Computed values

DFT-r2SCAN run on orthorhombic Ge1 Y1 [Pnma] finished: net moment per formula unit = 0.00 μB
r²SCAN+rVV10 run on orthorhombic H3 Ir1 Lu2 [Immm] finished: net moment per formula unit = 0.00 μB
r²SCAN+rVV10 run on cubic Cs2 O3 Pb2 [I213] finished: net moment per formula unit = 0.00 μB
r²SCAN+rVV10 run on tetragonal Li1 Ru1 Sn4 [I4/mcm] finished: net moment per formula unit = 0.00 μB
r²SCAN+rVV10 run on monoclinic As32 Na1 Sc36 Te8 [C2/m] finished: net moment per formula unit = 0.00 μB
DFT-r2SCAN run on monoclinic Ac1 Mo1 O6 Pa1 [Pc] finished: net moment per formula unit = 2.00 μB
DFT-r2SCAN run on AgAlTe2 [Pna21] finished: net moment per formula unit = 0.00 μB
DFT-r2SCAN run on Ca2MnNi2 [C2/m] finished: net moment per formula unit = 0.00 μB